First-principles data

Calculations on F6 Hg1 K1 Rh1 (Imma) with DFT (r2SCAN) yield a field gradient Vzz (K) of -0.21 ×10²¹ V/m², a quadrupole coupling size (K) of 0.310 MHz, a highest NQR line (K) of 0.157 MHz, a field gradient Vzz (Rh) of 8.21 ×10²¹ V/m² and a field gradient's asymmetry (Rh) of 0.12.
With DFT (r2SCAN), we obtain for In1 Pd2 Sm2 (P4/mbm) a width of hyperbolic range of 0.00 eV and a mean interband ε2 from 800 to 2500 nm of 41.
Calculations on Ga1 La1 N3 Sc1 (Cc) with DFT (r2SCAN) yield a bulk modulus of 137 GPa.
Calculations on EuNb8O14 (Pbam) with DFT (r2SCAN) yield a site moments (Eu) of 6.72 μB.
Calculations on C3 Sc2 Zr4 (C2/m) with DFT (LDA) yield a volume of 16.5 Å³ per atom.
With DFT (LDA), we obtain for ordered Mg0.6Zn0.4Te (I-4m2) (remark: doubtful: it includes the strain energy of another functional's geometry) an energy of formation of -0.63 eV per atom.
With r²SCAN+rVV10 shifted to the HSE06 gap, we obtain for Au1 In1 Mg2 Se4 (I-42m) a refractive index at 589 nm (across c) of 2.82 and a refractive index at 589 nm (along c) of 2.72.
Calculations on Au1 Ba8 Zn2 (C2/m) with DFT (r2SCAN) yield a volume of 44.1 Å³ per atom.
Calculations on Ca2Au4Ga3Ge (P-4m2) with DFT (r2SCAN) yield a unscreened plasma energy of free electrons of 5.18 eV, a least unscreened plasma energy over polarisations of 2.74 eV, a lowest plasmon of 11.92 eV, a plasmonic quality −ε1/ε2 at 633 nm of 0.96, a sunlight absorbed by an opaque piece of 29 % and a daylight through a 10 nm film of 32 %.
Calculations on Ag4 Pt3 Sr2 (Fmmm) with hybrid DFT (HSE06) yield a density of states within about 0.2 eV of the Fermi level of 0.258 states/eV per atom.
With DFT (r2SCAN), we obtain for Br1 Ni1 Te2 (R-3m) an energy of formation of -0.29 eV per atom.
With r²SCAN+rVV10, we obtain for C16H38I2N4O2 (P-1) a gap slope with pressure of 58.7 meV/GPa, a theoretical gap slope with log volume of -0.78 eV, a theoretical least direct gap slope with log volume of -0.67 eV and a hydrostatic bulk modulus of 13.2 GPa.
Calculations on Cl5 Np1 Rb1 (C2/c) with r²SCAN+U yield an energy above hull of 26 meV/atom and a density of 3.31 g/cm³.
With r²SCAN+U, we obtain for F7 O1 V3 (C2221) a site moments (O) of -0.32 μB.
Calculations on K5LiO2Po (P4/mmm) with DFT (r2SCAN) yield a mean electron mass of 0.39 electron masses.
Calculations on Al2 Hf6 Zn1 (P-62m) with DFT (r2SCAN) yield a field gradient Vzz (Zn) of 4.32 ×10²¹ V/m², a field gradient's asymmetry (Zn) of 0.00, a quadrupole coupling size (Zn) of 12.8 MHz, a highest NQR line (Zn) of 3.83 MHz, a field gradient Vzz (Al) of 3.37 ×10²¹ V/m² and a field gradient's asymmetry (Al) of 0.00.
Calculations on hole carriers in Hf7 O16 Sr2 (R-3) with HSE06 + SOC yield a Seebeck coefficient at 600 K (doping 1e+18 per cm³) of 733 μV/K, a Seebeck coefficient at 600 K (doping 1e+19 per cm³) of 535 μV/K, a Seebeck coefficient at 600 K (doping 1e+20 per cm³) of 337 μV/K and a Seebeck coefficient at 600 K (doping 1e+21 per cm³) of 149 μV/K.
With DFT (r2SCAN), we obtain for Ni1 Sc2 Sn6 (Cmmm) a mean Bader basin volume (Sc) of 13.1 Å³, a mean Bader basin volume (Ni) of 14.8 Å³ and a mean Bader basin volume (Sn) of 26.8 Å³.
With DFT-PBEsol, we obtain for Nb3AlN (Cmcm) (on the lattice of Nb3GaN) a density of states within about 0.2 eV of the Fermi level of 0.532 states/eV per atom, a shear modulus (Hill average) of 104.6 GPa, a Young's modulus (Hill average) of 271.0 GPa, a Poisson's ratio (Hill average) of 0.295, a longitudinal speed of sound in a polycrystal of 6.952 km/s and a transverse speed of sound in a polycrystal of 3.745 km/s.
Calculations on tantalum at the strontium position in Cu3 Ge4 Mn1 Sr2 (C222) (1 out of 6) with DFT (r2SCAN) yield a density of states within about 0.4 eV of the Fermi level of 0.357 states/eV per atom, a spin polarisation near the Fermi level of 5.82 % and a largest spin moment on one atom of 3.946 μB.
Calculations on Mo5 Ta1 W6 (Immm) with DFT (r2SCAN) yield an energy of formation of -0.04 eV per atom.
Calculations on Co1 Mn1 Te2 (P-4m2) with r²SCAN+rVV10 yield an electrons per atom (filled shells, Co 3d) of 7.7, a band centre from the Fermi level (filled shells, Co 3d) of -2.65 eV, an electrons per atom (filled shells, Mn 3d) of 5.6, a band centre from the Fermi level (filled shells, Mn 3d) of -3.16 eV, an electrons per atom (filled shells, Te 5s) of 1.9 and a band centre from the Fermi level (filled shells, Te 5s) of -11.60 eV.
Calculations on P63/mmc Tm(0001) on R-3c GaF3(0001) with r²SCAN+rVV10 with HSE06 band edges (remark: this method failed a lab check: a barrier's change between two metals on one substrate; 4f levels left out) yield a hole barrier of 7.57 eV.
Calculations on Hf1 Sc3 Zn4 (P4/mmm) with DFT (r2SCAN) yield a unscreened plasma energy of free electrons of 3.56 eV, a least unscreened plasma energy over polarisations of 2.73 eV, a lowest plasmon of 13.83 eV, a sunlight absorbed by an opaque piece of 48 %, a daylight through a 10 nm film of 24 % and a width of hyperbolic range of 0.00 eV.